Computed values

Formula, Symmetry, System, measured, Method, Harmonic heat capacity C_V at 298 K (r2SCAN) [J/(mol K)]
Ag1 Rb1 Se4, P212121, -, -, "r²SCAN+rVV10, harmonic, at constant volume", 144.6
baddeleyite titanium(IV) oxide (TiO2), -, -, "TiO2 (rutile, P42/mnm): heat capacity 56.7 J/(mol K)", "r²SCAN, harmonic, at constant volume", 53.4
Ba3 Na1 O6 Sb1, R-3c, element: Sb, -, "r²SCAN, harmonic, at constant volume", 232
SrPd3Zn2, P6/mmm, at: L, -, "r²SCAN, harmonic, at constant volume", 144.0